Calculated properties

Q: What does bond-order (force field) give for CdZnTe2 (space group R3m)?
A: The volume of the conventional unit cell (hexagonal axes) is 368.1 Å³, the number of atoms in the cell is 12 and the volume per atom is 30.67 Å³.

Task: estimate the HSE06 result for K3RbCl8F4 (space group I4/mmm).
Answer: volume of the unit cell (32 atoms) 830.0 Å³

Q: What does PET-OMAD-S (machine-learned potential) give for AgAuCuSn (space group P3m1)?
A: The unit cell volume (Z = 1) is 76.25 Å³.

Q: What does r2SCAN give for Al4Ba (space group I4/mmm)?
A: The unit cell volume is 236.4 Å³ and the number of atoms in the cell is 10.

Q: What does r2SCAN give for CuZn2AlTe4 (space group I-42m)?
A: The cell volume is 447.4 Å³ and the number of formula units Z is 2.

Q: What does LDA give for Ga3Y (space group Pm-3m)?
A: The cell volume V is 71.88 Å³ and the number of atoms in the cell is 4.

Task: estimate the r2SCAN+rVV10 result for LiInGeS4 (space group I-4).
Answer: conventional cell volume (Z = 2) 327.3 Å³

Q: What does HSE06+D3 give for C8H7ClO2Ru (space group P-1)?
A: The unit cell volume (Z = 2) is 455.7 Å³.

Task: estimate the HSE06 result for O5Sr3V (space group I4/mcm).
Answer: conventional cell volume 507.2 Å³ and number of atoms in the cell 36

Q: What does PBEsol give for AlAs5In4 (space group Cm)?
A: The volume of the conventional unit cell is 543.8 Å³ and the number of formula units Z is 2.

Task: estimate the r2SCAN result for USeS (space group Pnma).
Answer: unit cell volume (Z = 4) 267.6 Å³

Task: estimate the TPSS result for L12 LaSn3 (space group Pm-3m).
Answer: volume of the unit cell (4 atoms) 109.0 Å³

Task: estimate the r2SCAN result for Ti3RhMnCo (space group I4/mmm).
Answer: volume of the unit cell 327.2 Å³, number of atoms in the cell 24 and volume per atom 13.63 Å³

Task: estimate the r2SCAN result for YMoB4 (space group Pbam).
Answer: cell volume V (Z = 4) 253.9 Å³

Task: estimate the r2SCAN+rVV10 result for Si3C2Ge (space group P3m1).
Answer: unit cell volume (12 atoms) 163.8 Å³

Q: What does r2SCAN give for AuKS5 (space group Ibam)?
A: The cell volume is 1435 Å³ and the number of formula units Z is 8.